{"compound": "Y6Al2N", "space_group": "Fm-3m", "method": "DFT (r2SCAN)", "remark": "doubtful: the average over energy may be far from the value at the Fermi level itself, and can even change the other way", "N(E) within ~0.2 eV of EF [states/eV per atom]": 0.798}
{"compound": "YZrSb", "space_group": "P4/nmm, tetragonal", "method": "r2SCAN+rVV10", "orbital-resolved DOS at EF for Y 4d (eV⁻¹ per Y atom)": 1.01, "orbital-resolved DOS at EF for Zr 4d (eV⁻¹ per Zr atom)": 0.87, "orbital-resolved DOS at EF for Sb 5s (eV⁻¹ per Sb atom)": 0.005, "orbital-resolved DOS at EF for Sb 5p (eV⁻¹ per Sb atom)": 0.041}
{"compound": "MgZr2", "space_group": "R-3m, rhombohedral", "method": "DFT (r2SCAN)", "modulus of rigidity [GPa]": 45.0, "Young's modulus [GPa]": 112, "Poisson's ratio σ": 0.24, "ρ_calc [g/cc]": 4.87, "bulk modulus [GPa]": 71.9, "universal anisotropy index A^U": 0.06}
{"compound": "MgFeP2O7", "space_group": "P-1, triclinic", "method": "r2SCAN+U", "elastic constant C11 [GPa]": 226, "elastic constant C12 [GPa]": 61.5, "elastic constant C13 [GPa]": 42.7, "elastic constant C22 [GPa]": 129, "elastic constant C23 [GPa]": 14.9, "elastic constant C33 [GPa]": 126}
{"compound": "beta-NiUO4", "system": "T = 300 K", "method": "r2SCAN+U", "κL along a in a single 100 nm grain [W/(m·K)]": 5.6, "intragranular κ_lat along the b axis (grain size 100 nm) [W/(m·K)]": 5.3, "lattice thermal conductivity κL of an individual 100 nm crystallite along the c axis [W/(m·K)]": 4.0}
{"compound": "Ag2PbTe3", "space_group": "Imm2, orthorhombic", "method": "hybrid DFT (HSE06)", "V/N [A^3/atom]": 34.7}
{"compound": "Sr2Ag3In", "space_group": "Cm, monoclinic", "method": "DFT (r2SCAN)", "imaginary dielectric function ε2 (interband only) at 3 eV": 5.2, "imaginary dielectric function ε2 (interband only) at 5 eV": 4.0}
{"compound": "Fr2SnTeS2", "space_group": "C2/m", "method": "r2SCAN+rVV10", "Sn–S nearest-neighbor distance [Å]": 2.34, "Sn–Te nearest-neighbor distance [Å]": 2.68, "Fr–S nearest-neighbor distance [Å]": 3.46}
{"compound": "SrAu3Ga4", "space_group": "P4/mmm, tetragonal", "method": "DFT (r2SCAN)", "imaginary dielectric function ε2 (interband only) at 3 eV": 8.7, "imaginary dielectric function ε2 (interband only) at 5 eV": 4.7}
{"compound": "ZrWRe2N6", "space_group": "C2", "system": "temperature: 300", "method": "DFT (r2SCAN)", "four-phonon contribution to the total scattering rate of heat-carrying phonons at 300 K (BTE, r2SCAN) [%]": 1.7, "phonon mean free path at 50% cumulative lattice thermal conductivity at 300 K (BTE, r2SCAN) [nm]": 136.5}
{"compound": "PaRuPH", "space_group": "P4/nmm", "method": "DFT (r2SCAN)", "ruthenium electric field gradient (Vzz) [×10²¹ V/m²]": -0.93, "asymmetry parameter η of the Ru EFG tensor": 0.00, "absolute value of eQV_zz/h at the ruthenium nucleus [MHz]": 10.4, "Ru NQR frequency ν_NQR (highest line) [MHz]": 3.12, "phosphorus electric field gradient (Vzz) [×10²¹ V/m²]": 0.62, "asymmetry parameter η of the P EFG tensor": 0.00}
{"compound": "MnP-type platinum silicide", "system": "tungsten dissolved at low concentration", "method": "DFT (r2SCAN)", "remark": "it replaces Pt; with a chemical potential of -1.38 eV for the replaced atom", "heat of solution with respect to the pure elemental solute [eV]": 0.06}